First-principles data

| crystal | symmetry | case | functional | γ_surf [J/m²] |
|---|---|---|---|---|
| Li₂CaI₄ | C2/m, #12 | (110) face, 8.6 Å slab | GGA-PBEsol | 0.19 |
| Ba₃Ti₃O₆(BO₃)₂ | P6̄2m, #189 | (101̄0) face | r²SCAN | 1.00 |
| Ra₂AsI | R3̄m, #166 | (112̄0) face, 9.8 Å slab | r²SCAN | 0.50 |